Computed values

When CaO(100) (Fm-3m) with a Cs2S(100) (Pnma) overlayer is calculated with r2SCAN+rVV10, the work of interfacial separation is 0.245 J/m2, the shortest film–substrate distance is 3.06 Å and the interface dipole is -1.05 eV.

We ran r2SCAN+rVV10 on Cs2S3(110) (Cmc2_1) with a CaIn2P2(0001) (P6_3/mmc) overlayer and found that its work of interfacial separation is 0.61 J/m2, its shortest film–substrate distance is 2.58 Å and its interface dipole is 1.72 eV.